| compound | symmetry | system | functional | remark | result |
|---|---|---|---|---|---|
| R-niobium pentoxide | C2/m | +1.2% uniaxial strain along [001] | GLLB-SC | doubtful | hole mass (harmonic mean over directions) 2.492 m_e |
| hexagonal CaAs | P-62m | -0.5% uniaxial strain along [0001] | vdW-DF-C09 | - | density of states within about 0.4 eV of the Fermi level 0.116 states/eV per atom |